Simulation summary

r2SCAN+rVV10 gives C₈H₂₀AuClN₄O₂ (C2/c, monoclinic) an electron effective mass m* of 1.80 m_e.
r2SCAN+rVV10 predicts that CsRb2Au3Sb2 (R-3m) has an electron effective mass m* of 0.31 m_e.
DFT-r2SCAN gives Hf₃Sr₄O₁₀ (I4/mmm, tetragonal) an electron effective mass m* of 0.54 m_e.
r2SCAN+rVV10 gives (CH₃NH₃)₂NaRuBr₆ (C2/m, monoclinic) an electron effective mass m* of 5.20 m_e.
DFT-HSE06 predicts that KNaCu2Se2 (P-3m1) has an electron effective mass m* of 0.16 m_e.
DFT-r2SCAN predicts that NaCu2CmF8 (I422) has an electron effective mass m* of 3.20 m_e.
r2SCAN+U predicts that BiMnO₅P (P2₁/c, monoclinic) has an electron effective mass m* of 1.30 m_e.
DFT-PBEsol predicts that VNbTi₂O₈F₂ (Cm, monoclinic) has an electron effective mass m* of 1.30 m_e.
DFT-r2SCAN gives Sr₂SiCN₄ (C2/m, monoclinic) (-1.6% (001) biaxial strain) an electron effective mass m* of 0.59 m_e.
DFT-r2SCAN predicts that Al₅GaP₄N₂ (Cm, monoclinic) has an electron effective mass m* of 0.22 m_e.
r2SCAN+rVV10 gives guanidinium tribromocadmate (C2/c, monoclinic) an electron effective mass m* of 0.48 m_e.
r2SCAN+rVV10 gives NbSe₂IBr (P1̄, triclinic) an electron effective mass m* of 1.30 m_e.
rVV10 gives SnGeBi₂Te₅ (R3m, rhombohedral) (remark: doubtful: the gap is so narrow that the bands may be inverted) an electron effective mass m* of 0.19 m_e.
DFT-PBEsol gives AlCuSTe (I2₁2₁2₁, orthorhombic) an electron effective mass m* of 0.18 m_e.
DFT (LDA) predicts that InAlB2N4 (I-42m) (remark: doubtful) has an electron effective mass m* of 0.38 m_e.
DFT-r2SCAN gives Sr₂BaBPO₃ (P6₃mc, hexagonal) an electron effective mass m* of 2.05 m_e.
r2SCAN+U gives Ti₆CCl₁₂ (P1, triclinic) an electron effective mass m* of 17.00 m_e.
r2SCAN+U+rVV10 gives Sr2FeO3Br (P4/nmm) an electron effective mass m* of 31.00 m_e.
r2SCAN+D3(BJ)-ATM gives CaInO6I (P312) an electron effective mass m* of 0.48 m_e.
r2SCAN+rVV10 predicts that Pm₂Br₅ (P2₁/m, monoclinic) has an electron effective mass m* of 1.80 m_e.
DFT-r2SCAN predicts that Ac₂TlK₃O₆ (C2/m, monoclinic) has an electron effective mass m* of 0.55 m_e.
r2SCAN+U predicts that ZrCo₂Ge₄O₁₂ (P4/nbm, tetragonal) has an electron effective mass m* of 0.50 m_e.
DFT-r2SCAN predicts that NpMgLi₂S₄ (P2/m, monoclinic) has an electron effective mass m* of 9.10 m_e.
AM05 gives RbNaBa2P2 (P-4m2) an electron effective mass m* of 0.27 m_e.
r2SCAN+U predicts that Sr2FeTaO6 (Fm-3m) has an electron effective mass m* of 2.60 m_e.
DFT-r2SCAN predicts that GaCdCsF₆ (Imma, orthorhombic) has an electron effective mass m* of 0.53 m_e.
DFT-PBEsol predicts that AuPF₆ (Fm3̄m, cubic) (same cell size and shape as AuAsF₆) has an electron effective mass m* of 0.70 m_e.
r2SCAN+rVV10 gives In₂CdF₄ (I4/mmm, tetragonal) an electron effective mass m* of 0.28 m_e.
rVV10 gives C3H9In (P42/n) (at 4.5 GPa) (remark: doubtful) an electron effective mass m* of 0.90 m_e.
DFT-r2SCAN predicts that Cu₆GeMoS₈ (P6₃mc, hexagonal) has an electron effective mass m* of 6.90 m_e.
DFT-r2SCAN predicts that Sr2YTaO6 (P21/c) has an electron effective mass m* of 0.91 m_e.
r2SCAN+rVV10 predicts that C₁₅H₂₀N₄ (C2/m, monoclinic) has an electron effective mass m* of 17.00 m_e.